First-principles data

Task: estimate the r²SCAN+rVV10 result for Y2CaO2 (I4/mmm).
Answer: visible transmittance T_vis at a film thickness of 10 nm 75 %, width of the energy range where the principal components of Re ε differ in sign 0.29 eV and interband ε_2 averaged over 800–2500 nm 6.1

Task: estimate the r²SCAN result for InAu3Ca4 (Pmmm).
Answer: visible transmittance T_vis at a film thickness of 10 nm 62 %, width of the energy range where the principal components of Re ε differ in sign 0.00 eV and interband ε_2 averaged over 800–2500 nm 36